Within r2SCAN meta-GGA, Pt2La7Te2 (space group Imm2) is found to have a formation enthalpy of -1.1 eV atom⁻¹.